DFT results

Sc₁₀Sn₃Sb₃ [P6̄2m, no. 189]
functional: r2SCAN meta-GGA
bare plasma frequency ω_pl: 1.96 eV
root-mean-square Fermi velocity: 2.15 ×10⁵ m/s
ρ_0 × λ: 29.1 ×10⁻¹⁶ Ω m²
smallest intraband plasma frequency: 1.95 eV
largest principal plasma frequency: 2.00 eV
ρλ product along the best axis: 29.1 ×10⁻¹⁶ Ω m²

Y₂Te₃ (yttrium sesquitelluride) [Fddd, no. 70]
functional: HSE06 hybrid DFT
mass density: 5.295 g cm⁻³
avg. NN distance r_NN: 3.068 angstrom
lattice constant a: 8.753 angstrom
b: 12.31 angstrom
c lattice constant: 26.11 angstrom
mean distance between the tellurium site and the 4 closest atoms: 3.074 angstrom

RuAl(110) in contact with Sr-ended SrZrO₃(101) (orthorhombic perovskite structure)
functional: r2SCAN+rVV10
remark: this method failed a lab check: a work of adhesion's change between two substrates
interfacial work of separation: 1.13 J/m^2
work of adhesion (lesser of the work of separation and twice the metal surface energy): 1.13 J/m^2
wetting angle: 126 °

Mn₂CoIn [P4mm, no. 99]
functional: HSE06 hybrid DFT
remark: doubtful: it relaxed to a cell whose proportions differ from the given one's by over 8%
volume per atom: 17.0 Å³ per atom

Ti₄AuGaC₂ [P6̄m2, no. 187]
functional: DFT (PBEsol)
elastic stiffness constant C44: 78.70 GPa
Poisson's ratio (Hill): 0.269
speed of sound (longitudinal, polycrystalline): 6.135 km/s
transverse sound velocity v_t of the polycrystalline aggregate: 3.447 km/s
Debye temperature from elastic constants: 480.6 K

Ta₂Hf₅ [C2/m, no. 12], on the lattice of Ta2Nb5
functional: DFT (PBEsol)
density of states within about 0.2 eV of the Fermi energy: 1.232 states/eV per atom

Mg₃In₂Se₆ (112̄0) [R3, no. 146], outermost layer Se (out of Mg₂Se₂), subsurface Mg (out of MgSe) and In₂Se₃ and, on the other side, outermost layer Se (out of MgSe), subsurface Mg₂Se (out of Mg₂Se₂) and In₂Se₃
functional: r2SCAN+rVV10
mean surface energy γ: 0.62 J/m^2
filled surface-state position with respect to the VB maximum: 0.27 eV
azimuthally averaged mean surface stress (tensile > 0): 0.0 N/m

Lu on a CdSe(0001̄) substrate
functional: r2SCAN with HSE06 band edges
remark: this method failed a lab check: a barrier's change between two contacts on one III–V crystal; this method failed a lab check: a barrier's change between two nitrides or other such compounds on Si or Ge
φ_Bn: -0.130 eV
φ_Bp: 1.55 eV

SnO₂(110) [P4₂/mnm]/Sr₂Ta₂O₇(010) [Cmcm], lattice match 2
functional: r2SCAN+rVV10
interfacial work of separation: 0.517 J/m^2
shortest film–substrate distance: 2.61 angstrom
interfacial dipole: -0.238 eV

Zn4S3Te [Amm2]
functional: SOGGA
calculated maximum bandgap in the neighbourhood of the Fermi energy: 0.617 eV
calculated HOMO-LUMO energy gap ΔE_HL: 0.617 eV

Ge₂BiSbSe₆ [R3, no. 146]
functional: MACE-MPA-0+D3(BJ) (machine-learned potential)
E_form: -0.31 eV atom⁻¹

PbRuTeO6 [P312], -1% biaxial strain in the (0001) plane
functional: HSE06 hybrid DFT
calculated band-gap energy: 1.72 eV

Fe2Sb [I4/mmm]
functional: r2SCAN meta-GGA
calculated E_gap with SO coupling: 0.00 eV

largely disordered Cd₃Ni/amorphous ZrO₂ stack, interfacial oxygen 4.5 nm⁻²
functional: r2SCAN with HSE06 band edges
remark: a learned potential made the glass; doubtful
φ_Bp: 3.072 eV

MgAu₂Ga (101̄2) [P6₃/mmc, no. 194], outermost layer half a plane of Au, subsurface MgAu
functional: r2SCAN meta-GGA
work function φ: 4.14 eV

RaSrI₄ [R3̄m, no. 166]
functional: r2SCAN+rVV10 shifted to the HSE06 gap
real part of the refractive index at 589 nm with the electric field perpendicular to c: 1.99
index of refraction for c-polarized light (589 nm): 1.98

KRuO3 [Pm-3m]
functional: PET-OMat-S (machine-learned potential)
shear modulus (VRH average): 87.18 GPa
Hill Young's modulus E_H: 221.2 GPa
elastic stiffness constant C11: 275.1 GPa
elastic stiffness constant C12: 101.3 GPa
elastic stiffness constant C44: 87.36 GPa
Poisson's ratio (Hill): 0.269

La3Ru2Pd [P4/mmm]
functional: r2SCAN meta-GGA
average QTAIM charge of La: 1.25 e
average QTAIM charge of Ru: -1.31 e
average QTAIM charge of Pd: -1.15 e

MoTaNbC₃ [P4mm, no. 99]
functional: DFT (PBEsol)
density of states within about 0.4 eV of the Fermi energy: 0.440 states/eV per atom
shear modulus (VRH average): 195.5 GPa
Hill Young's modulus E_H: 492.2 GPa
elastic stiffness constant C11: 601.5 GPa
elastic stiffness constant C12: 289.7 GPa
elastic stiffness constant C13: 129.0 GPa

Sc3Au4Ge2Si2 [Immm]
functional: r2SCAN meta-GGA
R at λ = 450 nm: 51 %
R at λ = 550 nm: 53 %
R at λ = 633 nm: 51 %
R at λ = 650 nm: 51 %

AgP3O9 [C2221]
functional: r2SCAN meta-GGA
electron effective mass m*: 4.30 mₑ

amorphous HfSiO₄, platinum interstitial defect, mean over sites
functional: HSE06 hybrid DFT
remark: this method missed its lab check; a learned potential made the glass
ε_vert(+1→0) − E_VBM: 4.42 eV
vertical trap depth below the conduction band edge for q = +1 → 0: 1.52 eV
ε_vert(0→+1) − E_VBM: 1.00 eV
vertical trap depth below the conduction band edge for q = 0 → +1: 4.94 eV
ε_vert(-1→0) − E_VBM: 1.99 eV
vertical trap depth below the conduction band edge for q = -1 → 0: 3.94 eV

amorphous zirconium-cobalt (66.7 at.% Zr and 33.3 at.% Co)
functional: r2SCAN meta-GGA
remark: a learned potential made the glass
specific heat capacity in the harmonic approximation at 500 K: 0.305 kJ/(kg K)
specific heat capacity in the harmonic approximation at 600 K: 0.307 kJ/(kg K)

TaRu [P4/nmm, no. 129]
functional: PBEsol+DMFT
largest local d moment surviving at long times in the paramagnet: 0.148 μB
max. instantaneous d moment: 1.530 μB
m*/m_band: 1.160

MnZn₆Ga [Amm2, no. 38]
functional: r2SCAN meta-GGA
average QTAIM charge of Mn: 0.44 e
average QTAIM charge of Zn: -0.04 e
average QTAIM charge of Ga: -0.21 e

Au₂HfIn [P4/mmm, no. 123]
functional: r2SCAN meta-GGA
σ_abs/V for a small spherical nanoparticle in water at λ = 400–700 nm: 15 μm²/μm³
σ_abs/V for a small spherical nanoparticle in water at λ = 700–1350 nm: 5.0 μm²/μm³

CH₆MnN₁₀ [P2₁/c, no. 14]
functional: r2SCAN+rVV10
Mn-site V_zz: -0.79 ×10²¹ V/m²
EFG asymmetry parameter η at the Mn site: 0.08
Mn quadrupolar coupling constant C_Q (absolute value): 6.26 MHz
highest Mn NQR frequency: 1.88 MHz
C-site V_zz: 4.03 ×10²¹ V/m²
EFG asymmetry parameter η at the C site: 0.11

MgNb₂N₃ [P6₃/mcm, no. 193], species: N2
functional: r2SCAN meta-GGA
energy required to liberate one N₂ molecule: 5.13 eV per molecule
first-step weight loss due to N₂ release: 11.1 %

ordered W₀.₈Mo₀.₂Cr [P4/mmm, no. 123]
functional: r2SCAN meta-GGA
volume per atom: 13.6 Å³ per atom

FeAl(BO₃)₂ [R3̄, no. 148]
functional: r2SCAN+U and HSE06
wavenumber ν̃ of the most intense IR line: 1237 cm-1
IR intensity of the most intense mode: 5278 km/mol
total integrated IR intensity: 10061 km/mol
highest polar longitudinal optical phonon frequency: 1418 cm-1

amorphous gallium-arsenic-tellurium (10 at.% Ga, 16 at.% As and 74 at.% Te)
functional: r2SCAN+rVV10
remark: a learned potential made the glass; this method failed its lab check; its conductivities tend to be low
Allen–Feldman thermal conductivity κ_AF at 300 K: 0.131 W m-1 K-1
thermal diffusivity α at 300 K: 0.111 mm²/s

1,4-dichlorobenzene (C₆H₄Cl₂) [P2₁/c, no. 14]
functional: r2SCAN+rVV10 shifted to the HSE06 gap
refractive index n at 9° from [100] (λ = 589 nm): 1.64
b-axis refractive index at 589 nm: 1.89
RI at 589 nm (close to the ab-plane normal): 2.00